Calculated properties

[PBEsol] Li2CaAg2P2 (R-3m): unit-cell volume (hexagonal axes, Z = 3) = 353.7 Å³